Calculated properties

Calculations on the (311) face of γ′-Co3Ti (film thickness 4.3 Å) with PBEsol+DMFT yield an electronic specific-heat coefficient γ of 48.32 mJ/(mol K²).
With DFT (r2SCAN), we obtain for Au11BaGe (No. 12) an energy above the convex hull of 42 meV atom⁻¹, an energy of cohesion of 3.54 eV per atom, a DOS(E_F) of 0.25 per eV per atom, a band-structure Sommerfeld coefficient γ_band of 7.8 mJ/(mol K²), a mass per unit volume of 15.36 g cm⁻³ and a formation energy per atom including spin-orbit coupling of -0.189 eV per atom.
Calculations on IrPdZnSn (I-4m2) with DFT (r2SCAN) yield an energy above the convex hull of 111 meV atom⁻¹, an energy of cohesion of 4.30 eV per atom, a DOS(E_F) of 0.31 per eV per atom, a band-structure Sommerfeld coefficient γ_band of 2.88 mJ/(mol K²), a mass per unit volume of 12.89 g cm⁻³ and a formation energy per atom including spin-orbit coupling of -0.298 eV per atom.
Calculations on K3NaGa4O8 (Pca21) with a learned potential, harmonic, on a structure that the potential relaxed and DFT didn't yield an edge ratio ν_high/ν_low of the lowest-lying vibrational band gap predicted by an ML potential (1 for a gapless spectrum) of 1.06, a zero-point vibrational energy (ZPVE) from a machine-learning interatomic potential of 60.1 meV atom⁻¹ and a vibrational entropy at 298 K from a machine-learning potential of 371 J/(mol K).